We ran r2SCAN meta-GGA on Hf6AlN in R-3 and found that its unit-cell volume (hexagonal axes) is 458.2 Å³ and its number of atoms in the cell is 24.

When Ti3VAl2N2 in #156 is calculated with r2SCAN meta-GGA, the unit-cell volume (Z = 1) is 101.5 Å³ and the volume per atom is 12.68 Å³.

We ran r2SCAN meta-GGA on KLaTi2O6 in #225 and found that its unit-cell volume is 475.0 Å³ and its number of atoms in the cell is 40.

We ran r2SCAN+U on Li2MnVO4 in #74 and found that its unit-cell volume (Z = 4) is 298.9 Å³.